Calculated properties

Crystal  Space group  Method  Result
Ag₅Co₃F₁₂  P6̄2m  r²SCAN+U  mean atoms-in-molecules (AIM) charge on Ag 0.83 e; mean atoms-in-molecules (AIM) charge on Co 1.65 e; mean atoms-in-molecules (AIM) charge on F -0.76 e
CsHg₂MnI₈  P1̄  r²SCAN+U+rVV10  mean atoms-in-molecules (AIM) charge on Cs 0.85 e; mean atoms-in-molecules (AIM) charge on Hg 0.45 e; mean atoms-in-molecules (AIM) charge on Mn 1.20 e; mean atoms-in-molecules (AIM) charge on I -0.37 e
VNiPd2  I4/mmm  DFT-r2SCAN  mean atoms-in-molecules (AIM) charge on V 1.24 e; mean atoms-in-molecules (AIM) charge on Ni -0.11 e; mean atoms-in-molecules (AIM) charge on Pd -0.57 e
HoICl₂  C2/m  r²SCAN+rVV10  mean atoms-in-molecules (AIM) charge on Ho 2.05 e; mean atoms-in-molecules (AIM) charge on I -0.62 e; mean atoms-in-molecules (AIM) charge on Cl -0.72 e
C11H10Cl2N2  Cc  r²SCAN+rVV10  mean atoms-in-molecules (AIM) charge on C 0.19 e; mean atoms-in-molecules (AIM) charge on H 0.11 e; mean atoms-in-molecules (AIM) charge on N -1.31 e; mean atoms-in-molecules (AIM) charge on Cl -0.29 e
Sr₆PtAg₅  Cmmm  DFT-r2SCAN  mean atoms-in-molecules (AIM) charge on Sr 1.30 e; mean atoms-in-molecules (AIM) charge on Pt -1.87 e; mean atoms-in-molecules (AIM) charge on Ag -1.18 e
Ni₆AlSi  P4/mmm  DFT-r2SCAN  mean atoms-in-molecules (AIM) charge on Ni -0.41 e; mean atoms-in-molecules (AIM) charge on Al 2.02 e; mean atoms-in-molecules (AIM) charge on Si 0.41 e
Na2CeTiS4  P2/m  DFT-r2SCAN  mean atoms-in-molecules (AIM) charge on Na 0.86 e; mean atoms-in-molecules (AIM) charge on Ce 1.86 e; mean atoms-in-molecules (AIM) charge on Ti 1.72 e; mean atoms-in-molecules (AIM) charge on S -1.33 e